Calculated properties

DFT (r2SCAN) gives a neutral Si-site vacancy (V$_\text{Si}$) in C-type erbium disilicate (under silicon-rich conditions) a change in total magnetization ΔM (4f moments not counted) of 0.0 Bohr magnetons.